Na3BaLaO4 in Cm, element: Na, temperature: 600, vacancies: 2
functional: PET-MAD corrected by r²SCAN, by classical dynamics
logarithm of the sodium ion conductivity (or its upper limit) at 600 K with 2% vacancies on the sodium sublattice: -1.31 log₁₀ of S/cm